According to r2SCAN, the 193Ir Mössbauer spectrum of Ti3Ir2Ge3 in P-62m has an isomer shift at Ir nuclei with respect to a metallic Ir absorber of 0.53 mm/s.
According to r2SCAN, recoil-free γ-ray resonance absorption by iridium-193 in GaIrRuTa in I-4m2 has an isomer shift at Ir nuclei with respect to a metallic Ir absorber of 0.30 mm/s.
According to r2SCAN, recoil-free γ-ray resonance absorption by iridium-193 in IrMo₅Nb₆ in Immm has an isomer shift at Ir nuclei with respect to a metallic Ir absorber of 1.42 mm/s.
According to r2SCAN, the 193Ir Mössbauer spectrum of SrZrTiIr2 in I-4m2 has an isomer shift at Ir nuclei with respect to a metallic Ir absorber of 2.76 mm/s.
According to r2SCAN, the 193Ir Mössbauer spectrum of Sc2IrCuIn4 in Amm2 has an isomer shift at Ir nuclei with respect to a metallic Ir absorber of -0.14 mm/s.
At the r2SCAN level, the 193Ir Mössbauer spectrum of Ni2IrS4 in Imma shows an isomer shift at Ir nuclei with respect to a metallic Ir absorber of -0.37 mm/s.
At the r2SCAN level, the 193Ir Mössbauer spectrum of Ti2VIr in P4/mmm shows an isomer shift at Ir nuclei with respect to a metallic Ir absorber of 1.38 mm/s.
At the r2SCAN level, recoil-free γ-ray resonance absorption by iridium-193 in ZnIrNbMg in F-43m shows an isomer shift at Ir nuclei with respect to a metallic Ir absorber of 1.46 mm/s and a nuclear quadrupole splitting of Ir of 0.00 mm/s.
According to r2SCAN, the 193Ir Mössbauer spectrum of La2IrAl3 in R-3m has an isomer shift at Ir nuclei with respect to a metallic Ir absorber of 0.46 mm/s.
At the r2SCAN level, recoil-free γ-ray resonance absorption by iridium-193 in IrY₄Ge₃ in Pmm2 shows an isomer shift at Ir nuclei with respect to a metallic Ir absorber of 1.52 mm/s.
According to r2SCAN, recoil-free γ-ray resonance absorption by iridium-193 in GaZnPdIr in F-43m has an isomer shift at Ir nuclei with respect to a metallic Ir absorber of -0.88 mm/s and a nuclear quadrupole splitting of Ir of 0.00 mm/s.
At the r2SCAN level, recoil-free γ-ray resonance absorption by iridium-193 in IrMnMoGe in F-43m shows an isomer shift at Ir nuclei with respect to a metallic Ir absorber of -0.48 mm/s and a nuclear quadrupole splitting of Ir of 0.00 mm/s.
At the r2SCAN level, recoil-free γ-ray resonance absorption by iridium-193 in Ir₂TiCaSi in I-4m2 shows an isomer shift at Ir nuclei with respect to a metallic Ir absorber of 1.97 mm/s.
According to r2SCAN, recoil-free γ-ray resonance absorption by iridium-193 in IrNiNb₂ in P4/mmm has an isomer shift at Ir nuclei with respect to a metallic Ir absorber of 1.61 mm/s.
According to r2SCAN, recoil-free γ-ray resonance absorption by iridium-193 in Cu₃IrNi₄ in P2/c has an isomer shift at Ir nuclei with respect to a metallic Ir absorber of 0.79 mm/s.
At the r2SCAN level, the 193Ir Mössbauer spectrum of BaIr in P63/mmc shows an isomer shift at Ir nuclei with respect to a metallic Ir absorber of 2.75 mm/s.